First-principles data

r2SCAN meta-GGA predicts that S<sub>3</sub>SeSnZr (C2/m, No. 12) has a unit cell volume (Z = 4) of 592.1 Å³ and a volume per atom of 24.67 Å³.